Computed values

* BiSnLa [Cmcm]: r2SCAN+rVV10 nearest neighbours (Sn–Sn) 2.92 Å, nearest neighbours (Bi–Bi) 3.22 Å, nearest neighbours (La–Sn) 3.36 Å